DFT results

Task: estimate the r²SCAN result for YbPdIn4 in Cmcm.
Answer: L* 86, a* coordinate in CIELAB color space 0.00, yellowness (b*) 1 and chroma in the CIE L*a*b* colour space 1

Q: What does r²SCAN give for SrMgCu2Ge2 in P-3m1?
A: The L* is 64, the a* coordinate in CIELAB color space is -1, the yellowness (b*) is -9 and the chroma in the CIE L*a*b* colour space is 10.

Q: What does r²SCAN give for ErMoB3 in P21/m?
A: The L* is 75, the a* coordinate in CIELAB color space is -2, the yellowness (b*) is 4 and the chroma in the CIE L*a*b* colour space is 5.

Task: estimate the r²SCAN result for Hf3Ir2Ga3 in P-62m.
Answer: L* 79, a* coordinate in CIELAB color space -1, yellowness (b*) 4 and chroma in the CIE L*a*b* colour space 4

Task: estimate the r²SCAN result for Sr3PdCu in P21/m.
Answer: L* 76, a* coordinate in CIELAB color space 3, yellowness (b*) 8 and chroma in the CIE L*a*b* colour space 8

Task: estimate the r²SCAN result for Sr2Ir2O7 in Fd-3m.
Answer: L* 35, a* coordinate in CIELAB color space 11, yellowness (b*) -15 and chroma in the CIE L*a*b* colour space 18

Q: What does r²SCAN give for ZrPtCu in I4mm?
A: The L* is 73, the a* coordinate in CIELAB color space is -1, the yellowness (b*) is 6 and the chroma in the CIE L*a*b* colour space is 6.

Q: What does r²SCAN give for BaMo3Se3 in P63/m?
A: The L* is 68, the a* coordinate in CIELAB color space is -2, the yellowness (b*) is -2 and the chroma in the CIE L*a*b* colour space is 3.

Q: What does r²SCAN give for V3Ir4Al8 in Pm-3m?
A: The L* is 71, the a* coordinate in CIELAB color space is 6, the yellowness (b*) is 1 and the chroma in the CIE L*a*b* colour space is 6.

Q: What does r²SCAN give for Sc2GaGe in Amm2?
A: The L* is 73, the a* coordinate in CIELAB color space is -5, the yellowness (b*) is 2 and the chroma in the CIE L*a*b* colour space is 6.

Task: estimate the r²SCAN result for ZrCuZn in Immm.
Answer: L* 85, a* coordinate in CIELAB color space -2, yellowness (b*) 10 and chroma in the CIE L*a*b* colour space 10

Task: estimate the r²SCAN result for GdCdSn2 in P4/mmm.
Answer: L* 83, a* coordinate in CIELAB color space 0.00, yellowness (b*) 2 and chroma in the CIE L*a*b* colour space 2

Q: What does r²SCAN give for Sc5TiPd6 in Immm?
A: The L* is 69, the a* coordinate in CIELAB color space is 17, the yellowness (b*) is 19 and the chroma in the CIE L*a*b* colour space is 26.

Task: estimate the r²SCAN result for Zr6As2O in C2/m.
Answer: L* 78, a* coordinate in CIELAB color space -2, yellowness (b*) 2 and chroma in the CIE L*a*b* colour space 3

Task: estimate the r²SCAN result for BaMn2Sn2 in I4/mmm.
Answer: L* 74, a* coordinate in CIELAB color space 3, yellowness (b*) -1 and chroma in the CIE L*a*b* colour space 3

Q: What does r²SCAN give for SmRuGe in P4/nmm?
A: The L* is 73, the a* coordinate in CIELAB color space is -4, the yellowness (b*) is 0.00 and the chroma in the CIE L*a*b* colour space is 4.

Q: What does r²SCAN give for Th3Pt in Cmcm?
A: The L* is 88, the a* coordinate in CIELAB color space is -1, the yellowness (b*) is 2 and the chroma in the CIE L*a*b* colour space is 2.

Task: estimate the r²SCAN result for Mn4NiIrAl2 in P-4m2.
Answer: L* 73, a* coordinate in CIELAB color space 2, yellowness (b*) 0.00 and chroma in the CIE L*a*b* colour space 2

Task: estimate the r²SCAN result for Ca5AgZn4 in P4/mmm.
Answer: L* 76, a* coordinate in CIELAB color space 2, yellowness (b*) -3 and chroma in the CIE L*a*b* colour space 3

Q: What does r²SCAN give for LaRhIr2 in R-3m?
A: The L* is 84, the a* coordinate in CIELAB color space is 0.00, the yellowness (b*) is 4 and the chroma in the CIE L*a*b* colour space is 4.

Task: estimate the r²SCAN result for ScRh3B2 in P6/mmm.
Answer: L* 73, a* coordinate in CIELAB color space 4, yellowness (b*) 4 and chroma in the CIE L*a*b* colour space 5

Task: estimate the r²SCAN result for Sc3Ag3Ge2Si in P-62m.
Answer: L* 75, a* coordinate in CIELAB color space -1, yellowness (b*) 1 and chroma in the CIE L*a*b* colour space 1

Task: estimate the r²SCAN+rVV10 result for NaSrAg2Te4 in I4mm.
Answer: L* 55, a* coordinate in CIELAB color space 23, yellowness (b*) 5 and chroma in the CIE L*a*b* colour space 23

Q: What does r²SCAN+rVV10 give for Ca3Cu2Ge2P4 in P-3m1?
A: The L* is 72, the a* coordinate in CIELAB color space is -2, the yellowness (b*) is -2 and the chroma in the CIE L*a*b* colour space is 2.